DFT-r2SCAN run on Y5Ag4Al in P4/mmm finished: width of the photon-energy range with hyperbolic dispersion = 0.00 eV, avg. Im ε_inter for λ from 800 to 2500 nm = 35